First-principles data

Compound	Space group	System	Functional	Remark	Result
a-ZrSiO4	-	C_O defect, arithmetic mean over sites	HSE06	this method failed its lab check; a learned potential made the glass	(-/2-) thermodynamic transition level above the valence band edge 3.86 eV; (-/2-) thermodynamic transition level below the conduction band edge 1.71 eV; (2+/0) thermodynamic transition level above the valence band edge 3.19 eV; (2+/0) thermodynamic transition level below the conduction band edge 2.37 eV; (+/-) thermodynamic transition level above the valence band edge 3.56 eV; (+/-) thermodynamic transition level below the conduction band edge 2.01 eV
BiGaTeO6	P312	Eu_Bi defect	r2SCAN with HSE06 band edges	further charges may be stable; Its formation energy is below zero at every Fermi level, so either the crystal takes up this defect in bulk, or a competing phase that would limit it isn't listed	(0/-) thermodynamic transition level above the valence band edge 2.37 eV; (0/-) thermodynamic transition level below the conduction band edge 1.21 eV; (-/3-) thermodynamic transition level above the valence band edge 2.92 eV; (-/3-) thermodynamic transition level below the conduction band edge 0.67 eV
alpha-Al2O3	R-3c	(V_Al–Mg_Al) defect complex	HSE06	Mg_Al–v_Al can rearrange into a lower defect	(-/2-) thermodynamic transition level above the valence band edge 1.81 eV; (-/2-) thermodynamic transition level below the conduction band edge 6.30 eV; (2-/3-) thermodynamic transition level above the valence band edge 1.87 eV; (2-/3-) thermodynamic transition level below the conduction band edge 6.23 eV
orthorhombic V2O5	Pmmn	v_O defect, on the 4e position, fractional coordinates 0.25, 0.1, 0.49	DD-RSH-CAM	further charges may be stable	(2+/+) thermodynamic transition level above the valence band edge 1.77 eV; (2+/+) thermodynamic transition level below the conduction band edge 2.71 eV
LaTa3O9	C2/m	O vacancy, site 4i at 0.32 0 0.0	HSE06	further charges may be stable	(2+/+) thermodynamic transition level above the valence band edge 3.79 eV; (2+/+) thermodynamic transition level below the conduction band edge 0.00 eV; (+/0) thermodynamic transition level above the valence band edge 3.79 eV; (+/0) thermodynamic transition level below the conduction band edge 0.00 eV
Ba4Zr3O10	I4/mmm	F on O's site, site 4e at 0 0 0.21	r2SCAN with HSE06 band edges	further charges may be stable	(+/0) thermodynamic transition level above the valence band edge 4.68 eV; (+/0) thermodynamic transition level below the conduction band edge 0.00 eV
La2Ag2O2TeSe	P4mm	V_O defect	HSE06	further charges may be stable	(2+/+) thermodynamic transition level above the valence band edge 0.84 eV; (2+/+) thermodynamic transition level below the conduction band edge 1.20 eV; (+/0) thermodynamic transition level above the valence band edge 1.76 eV; (+/0) thermodynamic transition level below the conduction band edge 0.29 eV
ilmenite-type MgSnO3	R-3	V_O defect	DD-RSH-CAM	further charges may be stable	(2+/+) thermodynamic transition level above the valence band edge 3.62 eV; (2+/+) thermodynamic transition level below the conduction band edge 2.40 eV; (+/0) thermodynamic transition level above the valence band edge 3.94 eV; (+/0) thermodynamic transition level below the conduction band edge 2.09 eV
CaO2	C2/c	Cl_O defect	HSE06	-	(+/0) thermodynamic transition level above the valence band edge 1.59 eV; (+/0) thermodynamic transition level below the conduction band edge 3.71 eV; (0/-) thermodynamic transition level above the valence band edge 2.02 eV; (0/-) thermodynamic transition level below the conduction band edge 3.28 eV
YOF	Pnma	O_i defect	HSE06	-	(2+/0) thermodynamic transition level above the valence band edge 0.95 eV; (2+/0) thermodynamic transition level below the conduction band edge 5.71 eV; (0/2-) thermodynamic transition level above the valence band edge 2.09 eV; (0/2-) thermodynamic transition level below the conduction band edge 4.57 eV
In2GeS4	Pnma	V_S defect, Wyckoff site 4c, atomic coordinates 0.38, 0.25, 0.47	HSE06	further charges may be stable	(2+/0) thermodynamic transition level above the valence band edge 0.91 eV; (2+/0) thermodynamic transition level below the conduction band edge 0.38 eV
pyrite PtN2	-	V_N defect	r2SCAN with HSE06 band edges	further charges may be stable	(+/0) thermodynamic transition level above the valence band edge 0.78 eV; (+/0) thermodynamic transition level below the conduction band edge 1.67 eV; (0/-) thermodynamic transition level above the valence band edge 1.35 eV; (0/-) thermodynamic transition level below the conduction band edge 1.10 eV